Computed values

compound; space group; functional; result
luzonite-type In0.25Ga0.75N; -; SevenNet-l3i5+D3(BJ) (machine-learned potential); "unit cell volume (8 atoms) 100.1 Å³; volume per atom 12.51 Å³"
Cd2ZnSe2Te; #1; r2SCAN; "unit cell volume 344.4 Å³; number of atoms in the cell 12"
Na2BaSi2O6; #4; r2SCAN; "conventional cell volume 309.3 Å³; number of atoms in the cell 22"
Nb4AsP3; C2; PBE; "conventional cell volume 262.8 Å³; number of formula units Z 2; volume per atom 16.43 Å³"
Sr3CaSc2Ru2O12; #146; SevenNet-l3i5 (machine-learned potential); "conventional cell volume (hexagonal axes) 775.0 Å³; number of formula units Z 3"
W3Mo3Al2; #155; EAM (force field); "cell volume V (hexagonal axes) 397.3 Å³; number of formula units Z 3"
Co2CuPtNi3; #2; EAM (force field); "unit cell volume 159.1 Å³; number of atoms in the cell 14; volume per atom 11.37 Å³"
Sc6As2TeSe3; #12; r2SCAN; unit cell volume (24 atoms) 512.4 Å³
Ra5Ni5F29; #1; r2SCAN+U; volume of the unit cell (Z = 1) 572.1 Å³
BaGa2ZrO6; #155; PBEsol; "cell volume V (hexagonal axes) 347.6 Å³; number of formula units Z 3; volume per atom 11.59 Å³"
Rb2Au2NpTe4; C2/m; r2SCAN+rVV10; unit-cell volume (18 atoms) 608.8 Å³
TaTiC2; P4/mmm; PBEsol; "unit cell volume 41.93 Å³; number of formula units Z 1"
Ti3Co4Al; #69; r2SCAN; "unit cell volume 411.5 Å³; number of formula units Z 4"
Co3Si; #221; HISS; "volume of the conventional unit cell (Z = 1) 46.27 Å³; volume per atom 11.57 Å³"
Sr2Cu3O4I2; I4/mmm; r2SCAN+U; unit cell volume (Z = 2) 442.6 Å³
Ca2AgCdO4; #12; PBE0; "unit cell volume 215.2 Å³; number of atoms in the cell 16; volume per atom 13.45 Å³"
TiV2O4; #65; r2SCAN; "volume of the conventional unit cell (Z = 2) 149.2 Å³; volume per atom 10.66 Å³"
Na2TeF6; #162; LDA+U; "unit-cell volume (Z = 1) 124.7 Å³; volume per atom 13.86 Å³"
palladium aluminate (PdAl2O4); #12; r2SCAN; "unit cell volume 1425 Å³; number of atoms in the cell 140"
LaCuIn2; Cmcm; r2SCAN+SOC; unit-cell volume (16 atoms) 377.4 Å³
In4GaP2As3; #8; r2SCAN; "cell volume 522.4 Å³; number of atoms in the cell 20"
In2B4As3P3; #38; PBE+D3(BJ); unit-cell volume (24 atoms) 432.7 Å³
NaCdP; #216; HSEsol; "cell volume (Z = 4) 252.0 Å³; volume per atom 21.00 Å³"
beta-molybdenum disilicide; -; r2SCAN+rVV10; cell volume V (Z = 3) 119.2 Å³
Ga4Te2SeS; #8; PBE+D3(BJ); "unit-cell volume 422.7 Å³; number of formula units Z 2; volume per atom 26.42 Å³"
La2MgAg2; #127; r2SCAN; cell volume V (10 atoms) 278.1 Å³
Co8N; #225; MACE-MPA-0 (machine-learned potential); unit cell volume (36 atoms) 372.2 Å³
In3PAsSb; #44; PET-OMAD-S+D3(BJ) (machine-learned potential); cell volume (12 atoms) 339.5 Å³
lithium metatitanate (Li2TiO3); #36; r2SCAN+U; "volume of the unit cell 265.0 Å³; number of atoms in the cell 24"
Ti2NiAu; #99; SevenNet-0 (machine-learned potential); "unit cell volume 61.07 Å³; number of atoms in the cell 4; volume per atom 15.27 Å³"
ZnVAs2O7; #14; r2SCAN+U; "volume of the conventional unit cell 566.7 Å³; number of atoms in the cell 44"
CaCu5-type LaNi5; P6/mmm; SevenNet-l3i5 (machine-learned potential); "cell volume 85.44 Å³; number of formula units Z 1"